Simulation summary

BeHg4S2Se3 [Imm2, #44], at a pressure of 2 GPa
functional: r2SCAN meta-GGA
average volume per atom: 24.6 Å3/atom

BiKS3Sn [P21/m, #11]
functional: r2SCAN+rVV10
average volume per atom: 28.0 Å3/atom